Ir4Ca3Si4 (Immm) was studied in r2SCAN meta-GGA, where its Ca 3d PDOS at EF (states/eV/Ca atom) equals 0.22, its Ir 5d PDOS at EF (states/eV/Ir atom) equals 0.33 and its Si 3p PDOS at EF (states/eV/Si atom) equals 0.35.